With r²SCAN, we obtain for KNaLiBaInTe3 in P3m1 a magnetization M of 0.00 μ_B/atom.
Calculations on Cr₃S₅SeV in P1 with HSE06 (remark: not the ground state) yield a magnetization M of 1.10 μ_B/atom.
With r²SCAN, we obtain for ZnGaON in Pmc21 a magnetization M of 0.00 μ_B/atom.
With r²SCAN+U+rVV10, we obtain for SrMnCl4 in P2/c a magnetization M of 0.00 μ_B/atom.
With r²SCAN+U, we obtain for FeMnO₈P₂ in P2₁/m a magnetization M of 0.00 μ_B/atom.
Calculations on Ag₂Cl₈KNp in P1̄ with r²SCAN+U yield a magnetization M of 0.00 μ_B/atom.
Calculations on C4O2N10 in P212121 with r²SCAN+rVV10 yield a magnetization M of 0.00 μ_B/atom.
With vdW-DF2, we obtain for KPrS₂ in R3̄m (-1.6% biaxial strain in the (0001) plane) a magnetization M of 0.50 μ_B/atom.
Calculations on Fe₅Ni in P3̄m1 with r²SCAN yield a magnetization M of 2.43 μ_B/atom.
Calculations on BaMnO4 in P212121 with r²SCAN+U yield a magnetization M of 0.17 μ_B/atom.
With r²SCAN, we obtain for MgO₃Ta in Pbcn a magnetization M of 0.00 μ_B/atom.
With r²SCAN, we obtain for CInTiV in P6₃mc a magnetization M of 0.00 μ_B/atom.
With r²SCAN+U, we obtain for tetragonal CeNbO₄ a magnetization M of 0.17 μ_B/atom.
With r²SCAN, we obtain for CaAg2WS4 in Imm2 a magnetization M of 0.00 μ_B/atom.
Calculations on CrNiSb2 in P-3m1 with r²SCAN yield a magnetization M of 0.00 μ_B/atom.
Calculations on BiNaTe₂ in R3̄m with r²SCAN yield a magnetization M of 0.00 μ_B/atom.